First-principles data

Formula & Space group & System & Theory & Surface ionization potential [eV] \\
\hline
RuPS & P21/c & (001) slab, outermost layer P, subsurface S, from the bulk band edges & HSE06 hybrid DFT & 5.93 \\